rVV10 run on C (R-3m), -0.5% uniaxial strain along [0001] finished: energy relative to the unstrained structure = 0.031 meV/atom, tension-positive uniaxial stress = -0.221 GPa
MACE-MPA-0 (machine-learned potential) run on Ag4 Sb1 Sn1 (P4mm, tetragonal) finished: lowest q = 0 optical phonon frequency ν_opt (minus sign if imaginary) = 46.30 1/cm